Calculated properties

We ran r2SCAN meta-GGA on the cesium tantalum chloride Cs2TaCl6 in P-3m1 and found that its volume of the unit cell is 271.8 Å³ and its number of atoms in the cell is 9.
When the cesium protactinium oxide Cs8PaO6 in R-3 is calculated with r2SCAN+rVV10, the volume of the unit cell (hexagonal axes) is 1562 Å³, the number of atoms in the cell is 45 and the volume per atom is 34.71 Å³.